Calculated properties

Compound & Symmetry & Case & Functional & Remark & Result \\
\hline
monoclinic MgCdSb2 & No. 14 & temperature: 300 & derived from AMSET without the carriers' screening of phonons (r2SCAN's bands fitted to HSE06's, with spin-orbit coupling), and from the phonons' Boltzmann equation (r2SCAN+rVV10) & - & n-type zT_max at 600 K with κ_lat extrapolated from 300 K 1.69 \\
AlB4Sb3As2 & R3m & - & PBEsol & - & atomic volume 17.7 A^3/atom \\
orthorhombic Ru3Co2Rh3 & No. 25 & +3% shear deformation between [010] and [001] & r2SCAN & - & calculated bandgap energy 0.00 eV \\
tetragonal TbB4 & No. 127 & - & LDA & - & effective isotropic shear modulus μ 158 GPa; isotropic modulus of elasticity E 374 GPa; isotropic Poisson ratio ν 0.185; elastic constant C11 481 GPa; elastic constant C12 88.8 GPa; elastic constant C13 43.1 GPa \\
orthorhombic La2Pd4Zn3Hg & No. 21 & - & PBEsol & - & bulk modulus K 97 GPa \\
hexagonal close-packed Al & - & +1.6% uniaxial deformation along [0001] & vdW-DF2 & - & DOS within ~0.2 eV of EF 0.431 states/eV per atom; average electron speed at the Fermi level 15.23 10⁵ m/s; axial stress under uniaxial loading (tensile positive) 1.095 GPa \\
orthorhombic SrCaEr6Ir14Si14 & No. 25 & - & r2SCAN & - & elongation of the Wulff shape 1.02; equilibrium morphology flatness 1.43; dominant facet family's share of the equilibrium crystal shape (ECS) area 39 %; ⟨γ⟩_Wulff 1.77 J/m^2; E_form (5 nm NP) -0.843 eV/atom; ECS sphericity 0.89 \\
tetragonal BaIrAuGa2 & No. 123 & - & r2SCAN & - & real relative permittivity (n² − k²) at 633 nm 14; imaginary part of the dielectric function at 633 nm 10 \\
rhombohedral Sc2CrVO6 & No. 146 & - & PBEsol+U & - & C15 -7.2 GPa \\
rhombohedral Ni5CuSb2 & No. 160 & ordered, space group R3m, 75% unlike pairs & optPBE-vdW & - & DOS within ~0.4 eV of EF 0.684 states/eV per atom \\
tetragonal La5CuZn4 & No. 123 & - & r2SCAN & - & ε2 at 3 eV excluding the intraband (Drude) term 7.7; ε2 at 5 eV excluding the intraband (Drude) term 6.8 \\
triclinic AgPSe4 & No. 2 & - & r2SCAN+rVV10 & - & C44 13.3 GPa; C55 12.0 GPa; C66 11.5 GPa; C14 8.8 GPa; C15 -7.1 GPa; C16 -7.2 GPa \\
tetragonal Fe2Co3 & No. 139 & - & r2SCAN & - & reflectivity (450 nm) 50 %; reflectivity (550 nm) 48 %; reflectivity (633 nm) 52 %; reflectivity (650 nm) 53 % \\
rhombohedral InB4As2P3 & No. 160 & - & LDA & - & DOS within ~0.2 eV of EF 0.175 states/eV per atom \\
Al5AsSb4 & Cm & - & PET-MAD-S 1.6+D3(BJ) (machine-learned potential) & - & frequency of the lowest Γ-point optical mode (negative values denote imaginary frequencies) 57.79 cm⁻¹ \\
Fe7Ge4 & Cmcm & - & r2SCAN & - & mean Bader charge on iron atoms 0.19 e; mean Bader charge on germanium atoms -0.33 e \\
MgZr3Ti2 & P4/mmm & - & SevenNet-l3i5 (machine-learned potential) & without LO-TO splitting & highest-frequency Γ mode without LO–TO splitting 236 cm⁻¹ \\
Cu2O3 & Fdd2 & V on Cu's site & r2SCAN with HSE06 band edges & further charges may be stable & (+2/+1) thermodynamic transition level above the valence band edge 1.21 eV \\
Y4ScZn & P4/mmm & - & r2SCAN & - & ρλ figure of merit along the worst transport axis 214 ×10⁻¹⁶ Ω m² \\
tetragonal MgRh2Cu & No. 123 & - & r2SCAN & - & absorption cross section per unit volume of a small sphere in water from 400 to 700 nm 18 μm²/μm³; absorption cross section per unit volume of a small sphere in water from 700 to 1350 nm 4.1 μm²/μm³ \\
monoclinic Pd5Si & No. 8 & - & r2SCAN & - & zz component of the Si electric-field-gradient tensor in its principal axis system -3.24 ×10²¹ V/m²; asymmetry parameter of the electric field gradient at Si 0.60 \\
tetragonal Ba2Pd3AuGa4 & No. 115 & - & r2SCAN & - & density of states at the Fermi energy 0.52 per eV per atom \\
VAlB4 & Immm & - & r2SCAN & - & real relative permittivity (n² − k²) at 633 nm 1.9; imaginary part of the dielectric function at 633 nm 14 \\
orthorhombic Ba3Ga2Si3 & No. 63 & - & r2SCAN & - & Ba 5d partial density of states at the Fermi level per eV per Ba atom 0.30; Ga 4s partial density of states at the Fermi level per eV per Ga atom 0.016; Ga 4p partial density of states at the Fermi level per eV per Ga atom 0.11; Si 3p partial density of states at the Fermi level per eV per Si atom 0.24 \\
rhombohedral KNa2SbCl6 & No. 146 & - & LDA & - & calculated max. energy gap near EF 3.509 eV; calculated HOMO-LUMO energy gap ΔEHL 3.509 eV \\
ilmenite-type CaSnO3(01-12)/CuGaSe2(101) & - & - & r2SCAN+rVV10 & - & W_sep 0.737 J/m^2; shortest interatomic distance across the interface 1.90 Å; interface dipole Δ -1.51 eV \\
orthorhombic BiSb2Se5 & No. 55 & spin polarization neglected & r2SCAN+rVV10 & - & theoretical density 6.12 g/cm³; atomisation energy per atom 3.00 eV/atom \\
monoclinic LiMgCd3Zn3InS9 & No. 6 & - & HSE06 & - & calculated bandgap energy 2.58 eV \\
tetragonal Ag2Cu2O3 & No. 141 & - & r2SCAN & - & E_above_hull 8 meV per atom; atomisation energy per atom 3.66 eV/atom; theoretical density 7.03 g/cm³ \\
rhombohedral SrAl2O(BO3)2 & No. 167 & (01-12) slab, a half-occupied layer of O termination above a half-occupied layer of Sr, a half-occupied layer of O and B & r2SCAN & - & γ_surf 1.30 J/m^2 \\
Li4Ba3Sn8 & C2/m & holes & r2SCAN + spin-orbit coupling & The undoped crystal's own electrons and holes change the coefficient by 10 μV/K or more up to 10²⁰ per cm³ at 300 K, up to 10²¹ at 600 K and up to 10²¹ at 900 K, and the second set's often at heavier doping and lower temperature too. Those values, of which some even have their sign reversed, hang on the overlap, and on giving electrons and holes the same relaxation time. r2SCAN can close a real gap. HSE06 gives these bands no gap & 900 K Seebeck coefficient when doped to 1e+18 carriers per cubic centimeter -41 μV/K; 900 K Seebeck coefficient when doped to 1e+19 carriers per cubic centimeter -41 μV/K; 900 K Seebeck coefficient when doped to 1e+20 carriers per cubic centimeter -37 μV/K; 900 K Seebeck coefficient when doped to 1e+21 carriers per cubic centimeter 28 μV/K \\
tetragonal Ni2Pd & No. 139 & - & r2SCAN & - & bulk modulus K 201 GPa \\